[DFT-PBEsol] Cs2MgPbTe4 (space group I-42m): B0 = 16 GPa